According to r²SCAN+U, kusachiite (Bi2CuO4) has a cell volume of 423.1 Å³ and a number of formula units Z of 4.
According to DFT-r2SCAN, PtSi3P2 [P1] has a volume of the conventional unit cell of 205.8 Å³ and a number of formula units Z of 2.
At the DFT-r2SCAN level, KSrRhO3 [C2/m] shows a unit cell volume of 384.0 Å³ and a number of atoms in the cell of 24.
At the DFT-PBE level, LaLu3O6 [Pmc21] shows a cell volume of 284.6 Å³, a number of atoms in the cell of 20 and a volume per atom of 14.23 Å³.
According to DFT-r2SCAN, Ba3Pt4In7 [C2/m] has a volume of the unit cell (28 atoms) of 702.8 Å³.
According to DFT-r2SCAN, Cu2As [Fm-3m] has a volume of the unit cell (Z = 4) of 181.7 Å³.
According to DFT-r2SCAN, Pr2Ir3Ge5 [Ibam] has a volume of the conventional unit cell of 746.8 Å³ and a number of atoms in the cell of 40.
According to DFT-r2SCAN, PtSO4 [C2/c] has a volume of the conventional unit cell (Z = 4) of 342.7 Å³ and a volume per atom of 14.28 Å³.
According to r²SCAN+rVV10, KNb(AsO4)2 [R-3] has a unit cell volume (hexagonal axes) of 522.0 Å³ and a number of formula units Z of 3.
At the DFT-PBEsol level, MgRh3 [Imm2] shows a volume of the conventional unit cell (8 atoms) of 111.5 Å³.
At the DFT-PBEsol level, KAsSe3 [Immm] shows a volume of the unit cell of 580.8 Å³, a number of formula units Z of 4 and a volume per atom of 29.04 Å³.
At the SevenNet-0 (machine-learned potential) level, Sr2BiTaO6 [R-3] shows a unit cell volume (hexagonal axes, 30 atoms) of 457.4 Å³ and a volume per atom of 15.25 Å³.
According to DFT-PBEsol, Sr2ScWS3O3 [Cm] has a cell volume of 349.2 Å³, a number of atoms in the cell of 20 and a volume per atom of 17.46 Å³.
According to r²SCAN+rVV10, CsSiBr3 [R3m] has a conventional cell volume (hexagonal axes, 15 atoms) of 515.9 Å³ and a volume per atom of 34.39 Å³.
According to DFT-r2SCAN, ordered CuIn0.5Ga0.5S2 [I-42m] has a cell volume (16 atoms) of 317.3 Å³.
At the DFT-r2SCAN level, V2FeRuAs2 [P21/m] shows a volume of the unit cell (12 atoms) of 169.1 Å³.